Computed values

Task: estimate the GGA-PBE result for CuPt-ordered GaAlAs$_2$.
Answer: conventional cell volume (hexagonal axes, 12 atoms) 283.8 Å³

Task: estimate the r²SCAN+U result for Ba6Cr5SiO16 [R32].
Answer: conventional cell volume (hexagonal axes) 2438 Å³ and number of formula units Z 6